First-principles data

La₃AlVS₇ in P6₃ / r2SCAN / hole effective mass in the ab plane 17 m_e / hole mass parallel to the c-axis 1.1 m_e
ZnB₃O₄(OH)₃ in P2₁/c / r2SCAN / hole eff. mass (b direction) 4.8 m_e / effective mass of holes at 19° to the c-axis 8.0 m_e / m_h* (19° from a*) 22 m_e